crystal & space group & method & X-ray linear dichroism (XLD) at the lithium K edge [Mb] & energy of the first Li K-edge peak below the conduction band minimum (BSE) [eV] \\
\hline
LiBH4 & Cc & BSE on r2SCAN & 16.140 & 2.1 \\